[r²SCAN] InHfN2 (space group R-3m, no. 166): total spin moment per formula unit = 0.00 μB
[HSE] FeSeO4 (space group Cmcm, no. 63) (remark: not the ground state): total magnetic moment = 2.00 μB per formula unit
[r²SCAN] K4ZnTlP3 (space group P-6, no. 174): net magnetic moment per formula unit = 0.00 μB
[r²SCAN] MAX-phase Ti2GaN: magnetic moment = 0.00 μB per formula unit
[LC-ωPBE] VRuTaO6 (space group P4_2nm, no. 102) (remark: doubtful): net magnetic moment = 0.00 μB per formula unit
[r²SCAN] K6CdO4 (space group P6_3mc, no. 186): net moment = 0.00 μB/formula unit
[r²SCAN+rVV10] KBa4Bi3O (space group I4/mcm): total magnetic moment per formula unit = 0.00 μB
[r²SCAN+rVV10] KCu2TaS4 (space group P2, no. 3): net moment = 0.00 μB per formula unit